First-principles data

B2 FeCo by OFR2 -> volume of the unit cell (2 atoms) 22.26 Å³
TaAs (space group I41md) by r2SCAN -> volume of the unit cell 138.7 Å³, number of atoms in the cell 8
KCuSe (space group Cmcm) by HSE12s -> volume of the unit cell 342.9 Å³, number of atoms in the cell 12
Pd3CuIn2 (space group P4/mmm) by PET-MAD-S 1.6 (machine-learned potential) -> volume of the unit cell (Z = 1) 96.45 Å³
YIrSi3 (space group I4mm) by PBEsol -> volume of the unit cell (10 atoms) 168.1 Å³, volume per atom 16.81 Å³
B2 NiMn (space group Pm-3m) by PBEsol -> volume of the unit cell (2 atoms) 23.64 Å³
La2RuAlO6 (space group I4/m) by r2SCAN -> volume of the unit cell (20 atoms) 233.6 Å³, volume per atom 11.68 Å³
CaMgZn2Se4 (space group Amm2) by HSE06 -> volume of the unit cell 449.8 Å³, number of atoms in the cell 16
Mg2TiNbO6 (space group R3) by HISS -> volume of the unit cell (hexagonal axes, Z = 3) 317.3 Å³
Y2MgRh2 (space group P4/mbm) by r2SCAN -> volume of the unit cell 210.8 Å³, number of formula units Z 2
CaRhCoP2 (space group I-4m2) by PBEsol -> volume of the unit cell (10 atoms) 144.6 Å³
AgTiNbO5 (space group P-1) by r2SCAN -> volume of the unit cell 427.5 Å³, number of formula units Z 4
CeIr2B2 (space group Fddd) by PBE -> volume of the unit cell 602.8 Å³, number of atoms in the cell 40, volume per atom 15.07 Å³
La6SbI8 (space group R-3) by r2SCAN+rVV10 -> volume of the unit cell (hexagonal axes) 1742 Å³, number of atoms in the cell 45
Ag3InF7 (space group C2/c) by r2SCAN+rVV10 -> volume of the unit cell (44 atoms) 657.4 Å³
Zr4Nb2C3N3 (space group Pm) by PBE -> volume of the unit cell 145.9 Å³, number of atoms in the cell 12, volume per atom 12.16 Å³